Calculations on tetragonal Al₅GaZn (space group No. 123) with r2SCAN yield an elastic constant (C11) of 99.5 GPa, an elastic constant (C12) of 88.0 GPa, an elastic constant (C13) of 54.6 GPa, an elastic constant (C33) of 107 GPa, an elastic constant (C44) of 22.1 GPa and an elastic constant (C66) of 38.2 GPa.
Calculations on trigonal ClIrTe (space group No. 156) with r2SCAN+D3(BJ) yield a lowest optical phonon at the zone centre (negative if imaginary) of 149.7 cm⁻¹, a mean lattice thermal conductivity at 300 K of 12.86 W/(m K), a lattice thermal conductivity across the c axis at 300 K of 18.48 W/(m K), a lattice thermal conductivity along the c axis at 300 K of 1.595 W/(m K) and a mean lattice thermal conductivity at 300 K with a single isotope of each element of 13.04 W/(m K).
Calculations on a Li substitutional on Ca in diopside-type CaGe₂MgO₆ with HSE06 yield a transition level above valence band (0/-1) of 0.81 eV and a transition level below conduction band (0/-1) of 4.37 eV.
Calculations on monoclinic Bi₂MnSe₄ (manganese bismuth selenide) (space group No. 12) (temperature: 300, mass of: Bi, mass: 121.8) with Boltzmann equation in r2SCAN+rVV10, with Bi's mass set to 121.8 yield a mean width of the phonons, as a share of their frequency, at 300 K by the Boltzmann equation in r2SCAN, with one element's mass changed of 3.60 %, a share of the lattice thermal conductivity that is tunnelling between modes at 300 K by the Boltzmann equation in r2SCAN, with one element's mass changed of 20.00 %, a share of the heat-carrying phonons' scattering that is by four-phonon collisions at 300 K by the Boltzmann equation in r2SCAN, with one element's mass changed of 9.0 % and a free path beyond which half of the heat is carried at 300 K by the Boltzmann equation in r2SCAN, with one element's mass changed of 10.5 nm.
Calculations on the interface of AlGaN (56.25% Al) with GaN, strained to GaN (10−10) with HSE06+SOC (remark: this method failed a lab check: barrier for holes) yield a hole barrier from the first layer into the second of -0.337 eV.
With r2SCAN, we obtain for fcc samarium metal (remark: 4f levels left out) a calculated band gap of 0.00 eV. Measurements on Sm (α, R-3m) find a band gap of 0 eV (a metal, no gap).
With r2SCAN, we obtain for cubic Au₂LaSn (space group No. 225) a plasma frequency of 6.23 eV, a rms Fermi velocity of 9.58 ×10⁵ m/s and a resistivity times mean free path of 12.4 ×10⁻¹⁶ Ω m².
With r2SCAN+SOC, we obtain for electrons in GeAs4Se8 (space group F-43m) (remark: The undoped crystal's own electrons and holes change the coefficient by 10 μV/K or more up to 10¹⁸ per cm³ at 600 K and up to 10¹⁹ at 900 K, and the second set's often at heavier doping and lower temperature too. Those values hang on the gap, and on giving electrons and holes the same relaxation time. r2SCAN usually makes a gap too narrow. HSE06 gives these bands a gap of 0.85 eV) a Seebeck coefficient at 900 K (doping 1e+18 per cm³) of -194 μV/K, a Seebeck coefficient at 900 K (doping 1e+19 per cm³) of -299 μV/K, a Seebeck coefficient at 900 K (doping 1e+20 per cm³) of -193 μV/K and a Seebeck coefficient at 900 K (doping 1e+21 per cm³) of -56 μV/K.
Calculations on hexagonal CeInPt (space group No. 189) with r2SCAN yield a plasma frequency of 2.65 eV, a rms Fermi velocity of 2.13 ×10⁵ m/s, a resistivity times mean free path of 20.3 ×10⁻¹⁶ Ω m², a lowest plasma frequency of 2.33 eV, a highest plasma frequency of 3.21 eV and a resistivity times mean free path along best axis of 12.7 ×10⁻¹⁶ Ω m².
With r2SCAN, we obtain for orthorhombic CuLa₄Si₃ (space group No. 25) an elastic constant (C44) of 32.7 GPa, an elastic constant (C55) of 21.4 GPa and an elastic constant (C66) of 51.6 GPa.
Calculations on rutile tin(IV) oxide (space group No. 136) with DD-r2SCANH with spin-orbit coupling yield an excess of the least direct gap over the band gap by DD-r2SCANH of 0.00 eV.
Calculations on monoclinic F₈OPa₂ (space group No. 12) with r2SCAN yield an energy above hull of 24 meV/atom, a cohesive energy of 6.05 eV/atom, a density of 6.19 g/cm³ and a formation energy with spin-orbit coupling of -4.013 eV/atom.